Calculated properties

r²SCAN+rVV10 run on CsLuO₂ (P6₃/mmc, hexagonal) finished: conventional cell volume = 140.0 Å³, number of atoms in the cell = 8
optB88-vdW run on Hf₂CP (R3̄m, rhombohedral) finished: conventional cell volume (hexagonal axes, 12 atoms) = 182.2 Å³